First-principles data

formula & symmetry & theory & result \\
\hline
LiRu$_{7}$Rh$_{4}$ & P3m1 & DFT-r2SCAN & unit cell volume (12 atoms) 162.8 Å³ \\
Al$_{6}$PAs$_{2}$Sb$_{3}$ & P3m1 & DFT-PBEsol & volume of the conventional unit cell (12 atoms) 305.5 Å³ \\
Li$_{2}$CdGeS$_{4}$ & I$\bar{4}$ & DFT-r2SCAN & cell volume V (Z = 2) 343.8 Å³ \\
PdPtS2 & Pmmm & MS-PBEl & unit cell volume 75.12 Å³; number of atoms in the cell 4 \\
Pb$_{2}$MgZnSe$_{4}$ & Pm & PET-MAD-S 1.6 (machine-learned potential) & cell volume V (8 atoms) 248.2 Å³ \\
Pd$_{4}$Te & Fdd2 & PET-OMat-S (machine-learned potential) & volume of the unit cell (Z = 8) 675.0 Å³ \\
LaYNb2O8 & P2 & DFT-PBEsol & cell volume V (Z = 1) 153.0 Å³; volume per atom 12.75 Å³ \\
Y$_{3}$Pd$_{3}$ZnCd$_{2}$ & Amm2 & PET-MAD-S 1.6 (machine-learned potential) & volume of the conventional unit cell 376.9 Å³; number of atoms in the cell 18 \\
Na4SiO4 & P-1 & PET-OMat-S (machine-learned potential) & cell volume 237.6 Å³; number of atoms in the cell 18 \\
GeSi5N8 & I-4 & GFN1-xTB (tight binding) & conventional cell volume 298.2 Å³; number of formula units Z 2; volume per atom 10.65 Å³ \\
silicon dicarbide & R$\bar{3}$m & DFT-r2SCAN & volume of the unit cell (hexagonal axes) 319.9 Å³; number of atoms in the cell 18 \\
CdHgZn$_{2}$Te$_{4}$ & Cm & DFT-HSE06 & conventional cell volume 513.5 Å³; number of atoms in the cell 16; volume per atom 32.09 Å³ \\
iron(III) oxyhydroxide & R3m & r2SCAN+rVV10 & volume of the conventional unit cell (hexagonal axes, 12 atoms) 110.9 Å³ \\
RuPt$_{5}$ & C2/m & BEEF-vdW & cell volume V (12 atoms) 186.9 Å³ \\
TaMo3Au2 & Amm2 & DFT-PBEsol & conventional cell volume (Z = 2) 193.5 Å³ \\
La$_{8}$In$_{2}$Ga & Immm & DFT-r2SCAN & cell volume 719.4 Å³; number of atoms in the cell 22 \\